Calculated properties

Na2ZnGeO4 (space group Pc) by DFT-r2SCAN -> K0 78 GPa
ScPtBi (space group F-43m) by r2SCAN+rVV10 -> K0 114 GPa
MnRhAs2 (space group Pmc21) by DFT-r2SCAN -> K0 92 GPa
Sn4As3 (space group R-3m) by DFT-PBEsol -> K0 56 GPa